DFT results

Formula  Space group  Theory  Result
Ge₂Sn₂S₃Te  Cm  DFT (PBEsol)  unit-cell volume 374.9 Å³; number of formula units Z 2
AgAu₃  Cmmm  DFT (PBEsol)  unit-cell volume (8 atoms) 135.1 Å³
Sn₂Zn₂La₃  Immm  MACE-MPA-0 (machine-learned potential)  unit-cell volume (14 atoms) 403.8 Å³; volume per atom 28.84 Å³
Al₄Hf₂C₅  R3̄m  DFT (PBE)  unit-cell volume (hexagonal axes) 394.3 Å³; number of atoms in the cell 33